| Compound | Symmetry | measured | Functional | Zero-frequency electronic refractive index (directional average) | Birefringence n_∥ − n_⊥ relative to the optic axis |
|---|---|---|---|---|---|
| GeSi6C7 | R3m | - | GGA-PBEsol | 2.699 | 0.050 |
| MgSiO3 | R32 | MgSiO3 (clinoenstatite): refractive index 1.66 (at 589 nm, single listed index); MgSiO3 (enstatite, Pbca): size of the birefringence 0.009 (single crystal, at 589 nm, natural mineral, gamma minus alpha) | GGA-PBEsol | 1.818 | 0.007 |